{"formula": "In1 S4 Sb1", "sg": "I-4, No. 82", "xc": "HSE06+BSE", "E_B of the lowest-lying direct exciton [eV]": 0.461, "lowest dipole-allowed exciton energy [eV]": 2.493}
{"formula": "CsSrH2F", "sg": "P4/mmm", "case": "+2% biaxial strain in the (001) plane", "xc": "HSE06+BSE", "E_B of the lowest-lying direct exciton [eV]": 0.774, "lowest dipole-allowed exciton energy [eV]": 3.048, "refractive index at λ = 589 nm from the Bethe–Salpeter equation": 1.930}
{"formula": "rutile MgF2", "sg": "P4_2/mnm, No. 136", "measured": "refractive index = 1.378 (rutile)", "xc": "HSE06+BSE", "E_B of the lowest-lying direct exciton [eV]": 1.755, "lowest dipole-allowed exciton energy [eV]": 8.026, "refractive index at λ = 589 nm from the Bethe–Salpeter equation": 1.439}
{"formula": "scheelite SrWO4", "sg": "I4_1/a, No. 88", "case": "-1.6% uniaxial strain along [110]", "measured": "unstrained SrWO4 (scheelite, I41/a): refractive index = 1.8765 (single crystal, at 808 nm, in the basal plane, minimum deviation prism)", "xc": "HSE06+BSE", "E_B of the lowest-lying direct exciton [eV]": 1.778, "lowest dipole-allowed exciton energy [eV]": 4.612, "refractive index at λ = 589 nm from the Bethe–Salpeter equation": 1.951}
{"formula": "FrLi3S2", "sg": "P-3m1", "case": "+2% biaxial strain in the (10-10) plane", "xc": "HSE06+BSE", "E_B of the lowest-lying direct exciton [eV]": 0.945, "refractive index at λ = 589 nm from the Bethe–Salpeter equation": 2.104}
{"formula": "alpha-cristobalite GeO2", "measured": "GeO2 (amorphous): refractive index = 1.6", "xc": "HSE06+BSE", "E_B of the lowest-lying direct exciton [eV]": 0.905, "refractive index at λ = 589 nm from the Bethe–Salpeter equation": 1.787}
{"formula": "Cl6 Ra1 Si1", "sg": "R-3, No. 148", "xc": "HSE06+BSE", "E_B of the lowest-lying direct exciton [eV]": 1.363, "refractive index at λ = 589 nm from the Bethe–Salpeter equation": 1.907}
{"formula": "Ag1 F6 Ga1 Sn1", "sg": "P312, No. 149", "case": "at 15 GPa", "xc": "HSE06+BSE", "E_B of the lowest-lying direct exciton [eV]": 0.837, "lowest dipole-allowed exciton energy [eV]": 2.788, "refractive index at λ = 589 nm from the Bethe–Salpeter equation": 2.075}
{"formula": "Ag1 F8 La1 Sr2", "sg": "I4/mmm, No. 139", "case": "on the lattice of Ca2LaAgF8", "xc": "HSE06+BSE", "remark": "doubtful", "E_B of the lowest-lying direct exciton [eV]": 2.027, "refractive index at λ = 589 nm from the Bethe–Salpeter equation": 1.593}
{"formula": "Ca2 La1 O6 Ta1", "sg": "C2/m, No. 12", "case": "+1.12% shear strain between [100] and [010]", "xc": "HSE06+BSE", "remark": "doubtful", "E_B of the lowest-lying direct exciton [eV]": 0.590, "refractive index at λ = 589 nm from the Bethe–Salpeter equation": 2.173}
{"formula": "Au1 O6 Sc1 Sr2", "sg": "Fm-3m, No. 225", "case": "at 9 GPa", "xc": "HSE06+BSE", "E_B of the lowest-lying direct exciton [eV]": 0.887, "refractive index at λ = 589 nm from the Bethe–Salpeter equation": 2.377}
{"formula": "Li7 O6 Ta1", "sg": "R3, No. 146", "case": "-2.25% biaxial strain in the (11-20) plane, other dimensions held", "xc": "HSE06+BSE", "E_B of the lowest-lying direct exciton [eV]": 1.859, "lowest dipole-allowed exciton energy [eV]": 4.815, "refractive index at λ = 589 nm from the Bethe–Salpeter equation": 1.953}
{"formula": "C8H26Al2N4", "sg": "P-1, No. 2", "case": "at 3 GPa", "xc": "G0W0+BSE", "E_B of the lowest-lying direct exciton [eV]": 0.923, "lowest dipole-allowed exciton energy [eV]": 5.178, "refractive index at λ = 589 nm from the Bethe–Salpeter equation": 1.765}
{"formula": "Al1 F6 In1 Sr1", "sg": "P312, No. 149", "xc": "HSE06+BSE", "E_B of the lowest-lying direct exciton [eV]": 1.200, "lowest dipole-allowed exciton energy [eV]": 3.961, "refractive index at λ = 589 nm from the Bethe–Salpeter equation": 1.751}
{"formula": "Sn2H2Cl4", "sg": "P21/c", "case": "at 1.5 GPa", "xc": "HSE06+BSE", "E_B of the lowest-lying direct exciton [eV]": 0.660, "lowest dipole-allowed exciton energy [eV]": 3.644, "refractive index at λ = 589 nm from the Bethe–Salpeter equation": 2.201}
{"formula": "C2H6N10O2", "sg": "P-1, No. 2", "case": "+2% biaxial strain in the (001) plane, other dimensions held", "xc": "HSE06+BSE", "E_B of the lowest-lying direct exciton [eV]": 1.745, "lowest dipole-allowed exciton energy [eV]": 3.385, "refractive index at λ = 589 nm from the Bethe–Salpeter equation": 1.874}